Hf2 S5 Se3 Sn2 (No. 8), nanosheet, number of layers: 2
functional: PBE+D3(BJ)
cleavage energy: 0.38 J/m²